Computed values

- Co6Pt2C (#225): DFT-r2SCAN volume of the conventional unit cell (Z = 4) 403.2 Å³
- GaAl2P3 (#119): DFT-r2SCAN volume of the conventional unit cell 244.9 Å³, number of atoms in the cell 12, volume per atom 20.41 Å³
- In2Ga2BAs5 (#5): DFT-r2SCAN volume of the conventional unit cell 917.3 Å³, number of formula units Z 4
- Sn2PbSi (#122): DFT-PBEsol volume of the conventional unit cell 510.1 Å³, number of atoms in the cell 16
- Cr2MoCo5 (Cmmm): SevenNet-0 (machine-learned potential) volume of the conventional unit cell (Z = 2) 183.9 Å³, volume per atom 11.49 Å³
- Ta3Ti (#65): DFT-PBE volume of the conventional unit cell (Z = 2) 144.2 Å³, volume per atom 18.02 Å³
- Au2PdSn (#187): DFT (LDA) volume of the conventional unit cell 79.06 Å³, number of atoms in the cell 4, volume per atom 19.76 Å³
- CaTiO3 (calcium titanium trioxide) (#194): DFT-r2SCAN volume of the conventional unit cell 239.8 Å³, number of atoms in the cell 20
- GaAl2As3 (I-4m2): GFN1-xTB (tight binding) volume of the conventional unit cell (Z = 2) 269.3 Å³, volume per atom 22.44 Å³
- γ''-NbNi3: DFT-r2SCAN volume of the conventional unit cell 96.40 Å³, number of atoms in the cell 8
- Sc2AlN3 (#71): DFT-PBE volume of the conventional unit cell 127.3 Å³, number of formula units Z 2
- Y5GaSi2 (#140): DFT-r2SCAN volume of the conventional unit cell 796.8 Å³, number of atoms in the cell 32, volume per atom 24.90 Å³